Calculated properties

- SrMgAuGe2 in I-4m2, no. 119: r²SCAN bare plasma frequency ωpl 4.55 eV, square root of the mean-square Fermi velocity 8.91 ×10⁵ m/s, resistivity–mean free path product (ρλ) 21.6 ×10⁻¹⁶ Ω m², smallest intraband plasma frequency 4.54 eV, largest principal plasma frequency 4.56 eV, best-axis ρλ 21.4 ×10⁻¹⁶ Ω m²
- TiVCAs in P63mc, no. 186: r²SCAN occupation n_3d per Ti atom 2.9, band center ε_3d − EF of occupied Ti states -2.82 eV, occupation n_3d per V atom 3.9, band center ε_3d − EF of occupied V states -2.61 eV, occupation n_2p per C atom 3.4, band center ε_2p − EF of occupied C states -3.90 eV
- Cu2ZnSi0.75Sn0.25S4 in Pmn21, no. 31, random mixed crystal: HSE06 computed Eg^SOC 2.07 eV, computed Eg bowing factor 1.26 eV
- Pt3S2Se2Te2 in P3m1, no. 156, neutral V_S center (site 1 of 2), pure-element reservoirs, 36-atom supercell: HSE06+D3(BJ) (remark: doubtful: it includes the strain energy of another functional's geometry) formation energy E_f 2.06 eV
- C6H7NTe3 in P21/m, no. 11: HSE06+D3 d_avg (Te site to first-shell neighbours) 2.053 Å
- Y2TiAlN in P4/mmm, no. 123: r²SCAN occupation n_2p per N atom 4.2, band center ε_2p − EF of occupied N states -4.21 eV
- L21 FeCo2Sn: HSE06 computed band-gap energy 0.00 eV
- SrCa2Sn9 in P4/mmm: r²SCAN closest Ca–Sn contact distance 3.34 Å, nearest-neighbour spacing d(Sn–Sn) 3.34 Å, closest Sr–Sn contact distance 3.38 Å
- hexagonal NbB2 (0001)/trigonal SrZn2P2 (0001) interface: r2SCAN+rVV10 (remark: this method failed a lab check: work of separation) work per unit area to separate the interface into two free surfaces 2.78 J m-2
- Ba2ZrTiO6 in Fm-3m, interstitial H: r2SCAN with HSE06 band edges (remark: further charges may be stable) zero-phonon line for hole capture in charge state 0 3.70 eV, lattice reorganization energy λ (h⁺ capture, initial q = 0) 0.75 eV, mean phonon energy ħω for hole capture at q = 0 86 meV, lower limit on the Huang–Rhys factor for hole capture by a center of charge 0 8.7, classical hole capture barrier (q = 0) 2.88 eV, peak emission energy Eem for hole capture at charge 0 (if radiative) 2.95 eV
- Ca3RuGa3 in C2/m, no. 12: r²SCAN shear modulus 25.6 GPa, Young's modulus of elasticity 65.1 GPa, Poisson's ratio 0.27, calculated density 4.34 g/cc, inverse volume compressibility 47.5 GPa, universal anisotropic index 0.47
- La2FeRuAl6 in P4/mmm, 2 + 2 superlattice: revTPSS electronic density of states near the Fermi level (within about 0.4 eV) 0.348 states/eV per atom
- CuSO4·3H2O in Cc: r²SCAN computed direct gap Eg^dir 1.58 eV
- CoNiPt2 in Pmmm, no. 47: r²SCAN average Bader volume per Co atom 9.9 Å3, average Bader volume per Ni atom 10.1 Å3, average Bader volume per Pt atom 16.5 Å3
- Ir3Au in R-3m, -1% biaxial strain in the (0001) plane: SevenNet-0 (machine-learned potential) strain energy Es 3.102 meV per atom, average in-plane stress (σxx + σyy)/2 (tensile > 0) -3.275 GPa
- C11H12N2O4S in P-1, no. 2: r2SCAN+rVV10 energy separation between the two highest valence bands 0.19 eV
- C14H10FNOS in P-1, no. 2: r2SCAN+rVV10 average Bader volume per C atom 9.8 Å3, average Bader volume per H atom 6.5 Å3, average Bader volume per O atom 14.3 Å3, average Bader volume per N atom 16.5 Å3, average Bader volume per S atom 22.2 Å3, average Bader volume per F atom 17.2 Å3
- Pd4Pt3In in C2/m, no. 12: r²SCAN formation energy -0.24 eV/atom
- polar orthorhombic zirconia, (210) surface plane: r²SCAN surface energy σ 1.44 J m-2; vs measured: ZrO2 (monoclinic, P21/c): mean surface energy 1.9 J/m² (surface enthalpy, derived from experimental data)
- CaCu2Si2 in I4/mmm, no. 139: r²SCAN temperature coefficient of resistivity at room temperature 0.39 % per K, 77 K resistivity 1.0 μΩ-cm, ρ_wire (8 nm, 300 K, best of three axes) 17 μΩ-cm, current-weighted carrier mean free path ℓ (300 K) 15 nm, transport relaxation time τtr (Drude model, 300 K) 16 fs, electronic contribution to the thermal conductivity at room temperature (Wiedemann–Franz law) 86 W/(m·K)
- cubic BaZrO3 (100) (distorted by relaxation)/fcc Pd (100) interface: r2SCAN+rVV10 (remark: it rests on a soft mode; an idealized interface; this method failed its lab check) ion-relaxed inverse interfacial capacitance Ci⁻¹ 0.3 m²/F, relaxed-ion EOT penalty 0.1 Å
- FeCo3Ga2 in P4/mmm, (001) surface, ending in half a plane of Co over Ga, Co and Fe: r²SCAN azimuthally averaged tensile surface stress 0.8 N/m
- GaCl4 in C2/m, no. 12: HSE06 computed band-gap energy 4.45 eV
- C6H7CdI2NO in P-1, no. 2: r2SCAN+rVV10 energy separation between the two highest valence bands 0.11 eV
- CaFe3Al9 in C2/m: r2SCAN, with independent particles extinction coefficient κ of the film at a wavelength of 193 nm 2.50, n (film, λ = 193 nm) 0.96
- BaIr2BP in I4mm, no. 107: HSE12 electronic density of states near the Fermi level (within about 0.4 eV) 0.175 states/eV per atom
- SrBr2·H2O in Pnma, no. 62: r2SCAN shifted to the HSE06 gap photon energy at which the direct absorption coefficient reaches 1 μm⁻¹ 5.61 eV, computed absorption onset energy minus bandgap 0.10 eV, photon energy at which the direct absorption coefficient reaches 10 μm⁻¹ 6.53 eV, 589 nm absorption coefficient due to k-conserving transitions 0.00 per μm, ideal PCE at 0.5 μm absorber thickness (direct transitions only) 0.0 %
- C13H15FN2O3 in P-1, no. 2: r2SCAN with spin–orbit coupling valence-band spin-splitting energy 0.00 meV, spin-splitting parameter α of the valence band 0.00 eV Å, spin-orbit-induced spin splitting in the conduction band 0.00 meV, spin-splitting parameter α of the conduction band 0.00 eV Å
- Pt3Cd in Pm-3m, no. 221, lattice parameters set to Pt3In values: r2SCAN-L computed band-gap energy 0.00 eV
- CrW2TeO12 in P1, no. 1: r²SCAN occupation n_5p per Te atom 1.2, band center ε_5p − E_VBM of occupied Te states -6.00 eV, occupation n_2p per O atom 4.8, band center ε_2p − E_VBM of occupied O states -2.49 eV
- brownmillerite-type Sr2MnGaO5: HSE06 computed band-gap energy 2.87 eV
- Ca2La4Bi3N2 in I4/mmm, no. 139: r2SCAN+rVV10 CIE 1976 lightness 65, a* 2, color parameter b* -7, CIELAB chroma C* 7